Computed values

At the hybrid DFT (HSE06) level, a Sn dopant on a Sb site in antimony(III) sulfide (Sb2S3) (P-1, no. 2) (lattice site 2i, frac. coords [0.39, 0.37, 0.83]) (remark: further charges may be stable) shows a transition level ε(1+/1-) measured from the VBM of 0.96 eV and a transition level ε(1+/1-) measured down from the CBM of 1.48 eV.